Computed values

| formula | space group | functional | result |
|---|---|---|---|
| tetragonal Mn3V2Zr | P4/mmm, tetragonal | r²SCAN + spin-orbit coupling | MCA constant 0.35 MJ/m³; MCA energy 0.040 meV per magnetic atom; anisotropy field B_a 2.1 T; magnetic hardness parameter κ 1.56; upper bound on (BH)_max 36 kJ/m³; magnetic polarization J (spin only) 0.43 T |
| hexagonal Ga2MnNb6 | P-62m, hexagonal | r²SCAN + spin-orbit coupling | MCA constant -0.11 MJ/m³; MCA energy -0.11 meV per magnetic atom |
| tetragonal Fe3Pt2Rh | P4/mmm, tetragonal | r²SCAN + spin-orbit coupling | MCA constant -8.88 MJ/m³; MCA energy -1.5 meV per magnetic atom |
| tetragonal Ni8Pt | I4/mmm, tetragonal | r²SCAN + spin-orbit coupling | MCA constant -0.97 MJ/m³; MCA energy -0.076 meV per magnetic atom; magnetic polarization J (spin only) 0.73 T |
| orthorhombic BFeO4Pb | Pnma, orthorhombic | r²SCAN + spin-orbit coupling | MCA constant 0.48 MJ/m³; MCA energy 0.26 meV per magnetic atom |